trigonal AlPAs2 [P-3m1, trigonal] was studied in rVV10, where its unit cell volume (8 atoms) equals 185.2 Å³ and its volume per atom equals 23.15 Å³.